crystal	space group	theory	result
Rb₃LaF₇	Cm	r2SCAN meta-GGA	dNN(La–F) 2.31 Å; dNN(Rb–F) 2.77 Å
Y₆PdAs₂Se₃	C2/m	r2SCAN meta-GGA	dNN(Y–Pd) 2.83 Å; dNN(Y–As) 2.84 Å; dNN(Y–Se) 2.90 Å